Calculated properties

PET-OMat-S (machine-learned potential) run on ordered Ta0.6Nb0.4 [I4/mmm] finished: c44 = 13.52 GPa, Poisson's ratio from the Hill-averaged bulk and shear moduli = 0.444, longitudinal wave speed c_L in a polycrystal = 3.951 km/s, shear sound speed (polycrystalline) = 1.253 km/s, Debye temperature from elastic constants = 161.2 K